Simulation summary

When Ca4Pu3ZrN8 (space group R-3m) is calculated with r²SCAN, the 2p orbital population per N atom (occupied states) is 4.2. We ran r²SCAN on Ca3Au (space group Cmcm) and found that its VLT (10 nm film) is 53 %, its spectral extent of optical hyperbolicity is 0.00 eV and its average interband dielectric loss factor ε″ over the 800–2500 nm band is 28.